DFT results

r²SCAN+rVV10 gives cubic zinc selenide (110)/cubic tin telluride (110) a work of separation per unit area of 0.25 J/m², a closest atomic contact across the interface of 2.77 Å and an interfacial dipole of 0.32 eV. r²SCAN+rVV10 predicts that rhodium (111) on an yttrium oxide (110) substrate (remark: this method failed a lab check: a work of adhesion's change between two substrates) has an interface separation energy of 1.98 J/m², a Wad (capped at 2γ_metal) of 1.98 J/m² and a contact angle (CA) of 105 deg.